Calculated properties

Crystal, Symmetry, Method, Free path beyond which half of the heat is carried at 300 K by the Boltzmann equation in HSE06 [nm], Share of the heat-carrying phonons' scattering that is by four-phonon collisions at 300 K by the Boltzmann equation in HSE06 [%]
La2PbO, No. 129, HSE06, 24.6, 13.0